r²SCAN run on Pd₅SrGe₃ (space group Cmcm) finished: Sr 4d PDOS at E_F (states/eV/Sr atom) = 0.35, Pd 4d PDOS at E_F (states/eV/Pd atom) = 0.25, Ge 4s PDOS at E_F (states/eV/Ge atom) = 0.056, Ge 4p PDOS at E_F (states/eV/Ge atom) = 0.49
r2SCAN+rVV10 run on NaRhO₂(0001) (R3̄m) on MoS₂(0001) (R3m) finished: work of separation = 0.693 J/m2, minimum atom–atom distance between film and substrate = 2.95 Å, interface dipole potential step ΔV = -2.94 eV
an independent-particle absorption spectrum (r2SCAN, shifted to HSE06's gap) run on LiAgMgGeTe4 (space group I-4), gap: HSE06, wavelength: 248, thickness: 500 finished: calculated blueshift of the optical absorption onset from the electronic band gap = 0.21 eV, real part of the complex refractive index at 248 nm = 2.72, Δn(248 nm) = 0.548
r2SCAN+rVV10 run on La3SeS3 (space group R-3) finished: ρλ along the worst axis = 45.5 ×10⁻¹⁶ Ω m²
B1WC run on In3GaSe2S2 (space group Cm), at 6 GPa finished: calculated bandgap energy = 1.12 eV
optB88-vdW run on ZrSnO4 (space group Cmmm), at 8 GPa finished: lowest Γ-point phonon frequency excluding acoustic modes (imaginary reported as negative) = 68.08 cm⁻¹
phonons alone in PBEsol, at 300 K run on RhZr₄Si (space group I422) finished: electron mean free path λ (300 K) = 2.5 nm
r2SCAN+D3(BJ)-ATM run on TaSr₂RbO₅ (space group Immm) finished: mean electronic dielectric constant ε_∞ = 3.672, n_avg (long-wavelength limit, mean over directions) = 1.916
r2SCAN with HSE06 band edges run on Bi₁₄O₃₆Se₅ (space group C2), V_Bi, direct coordinates 0.24 0 0.82, Wyckoff symbol 4c finished: transition level (+1/-3) above E_v = 1.64 eV, transition level (+1/-3) below E_c = 2.22 eV
r²SCAN run on amorphous Zr0.7Si0.3O1.22N0.52 on Ge (remark: a learned potential made the glass; this method failed its lab check) finished: insulator density = 4.496 g cm⁻³, relative permittivity of the insulating film at optical frequencies = 4.506
r2SCAN+rVV10 shifted to the HSE06 gap run on OsBr₆F₂ (space group P2₁/c) finished: calculated energy difference ΔE (absorption onset minus band gap) = 0.19 eV, absorption threshold for vertical transitions at α = 10 μm⁻¹ = 2.02 eV, theoretical maximum power conversion efficiency of a 0.5 μm thick solar cell from direct absorption = 22.5 %
r2SCAN+U run on MoFeF₅ (space group C2/c) finished: magnetic moment per atom = 0.14 μ_B/atom